Computed values

CaTa<sub>2</sub>O<sub>6</sub> (calcium metatantalate) (C2/m, no. 12) / r2SCAN+D3(BJ)-ATM / cell volume: 245.6 Å³ / number of atoms in the cell: 18